Simulation summary

* CdCa2SbBr3 (space group P4/mmm): DFT (LDA) (remark: doubtful: the cell and its end members may not have kept one structure) enthalpy of mixing ΔH_mix from the Pm-3m end members Ca3SbBr3 and Cd3SbBr3 -3.818 meV per atom